First-principles data

Compound & Space group & Method & Remark & Result \\
\hline
LuPd2Ag2 & No. 65 & r²SCAN & - & cell volume V (Z = 4) 346.2 Å³; volume per atom 17.31 Å³ \\
NaLi2Y3S6 & C2/m & vdW-DF-cx & - & unit-cell volume 499.5 Å³; number of formula units Z 2 \\
beryllium molybdate & No. 223 & r²SCAN & - & unit cell volume 833.4 Å³; number of formula units Z 6 \\
TiMoC2 & No. 160 & mBEEF & - & unit cell volume (hexagonal axes) 121.8 Å³; number of atoms in the cell 12; volume per atom 10.15 Å³ \\
La3MgIn & No. 63 & r²SCAN & - & unit cell volume (20 atoms) 655.4 Å³ \\
pyrite-type osmium disulfide & - & MACE-MPA-0 (machine-learned potential) & - & conventional cell volume (12 atoms) 181.1 Å³; volume per atom 15.09 Å³ \\
rock-salt NbC & Fm-3m & r²SCAN & - & cell volume (8 atoms) 89.98 Å³ \\
epsilon-indium monoselenide & - & r2SCAN+D3(BJ) & - & volume of the unit cell 236.5 Å³; number of formula units Z 4 \\
Li5Ni3N3 & No. 189 & r2SCAN+rVV10 & - & unit cell volume (Z = 1) 123.5 Å³ \\
Ti6ON5 & No. 12 & r²SCAN & - & volume of the conventional unit cell 229.2 Å³; number of formula units Z 2 \\
dithallium tritelluride & No. 9 & r2SCAN+D3 & D3 may have made this false & cell volume 733.8 Å³; number of atoms in the cell 20 \\
Cu2CdHfO4 & I4mm & SevenNet-0 (machine-learned potential) & - & volume of the conventional unit cell 195.4 Å³; number of atoms in the cell 16 \\